First-principles data

- Ca4Mg4O17P4F3 [#5]: r2SCAN (remark: has imaginary modes; without LO-TO splitting) highest zone-center phonon 1076 cm-1
- W4Co6TlLi4Rb3O22 [#1]: r2SCAN+U formation energy -1.90 eV/atom